Simulation summary

1. ZrRhAs (F-43m): r2SCAN meta-GGA (remark: signs depend on the cell's orientation) d14 1.3 pC/N
2. BaZn(BO3)F (P-6): r2SCAN meta-GGA (remark: signs depend on the cell's orientation) d11 3.2 pC/N, d22 -0.3 pC/N